Computed values

Task: estimate the r²SCAN result for Ta₃Fe₄Ga (space group R3̄m).
Answer: net magnetic moment 0.00 μB/formula unit